First-principles data

crystal, space group, theory, remark, surface energy [J/m²]
tetragonal Li3Al3Sb4 (111) surface, "P-42m, no. 111", r2SCAN+rVV10, may be polar, 0.67